First-principles data

Compound; Space group; Case; Method; Remark; Result
C₂H₂BrN₃Zn; P2₁/c, #14; -; r²SCAN+rVV10; -; "magnitude of the Br quadrupole coupling constant 179 MHz; highest Br NQR frequency 89.3 MHz"
Ga₂TeS₂; Cc, #9; Ga vacancy defect, Wyckoff 4a (0, 0.07, 0), at the chemical potential limit that most favors the defect; r²SCAN+rVV10 with HSE06 band edges; further charges may be stable; "charge-state +1 formation energy (EF at the VB maximum) 1.63 eV; charge-state 0 formation energy (EF at the VB maximum) 2.21 eV; charge-state -1 formation energy (EF at the VB maximum) 3.15 eV; charge-state -2 formation energy (EF at the VB maximum) 4.65 eV; charge-state -3 formation energy (EF at the VB maximum) 6.58 eV"
CaYIr; F4̄3m, #216; -; r²SCAN; -; cohesive energy including spin-orbit coupling 4.69 eV atom⁻¹
CoSn; C2/m; -; r²SCAN; -; "mean Bader charge on cobalt atoms -0.26 e; mean Bader charge on tin atoms 0.26 e"